Computed values

When C11H10Cl2N2O4 (P-1) is calculated with r2SCAN+rVV10 shifted to the HSE06 gap, the n (λ = 589 nm, E at 26° to a) is 1.52, the refractive index at 589 nm nearly normal to the ac plane is 1.87 and the index of refraction at 589 nm for light polarized 41° from the c-axis is 2.27.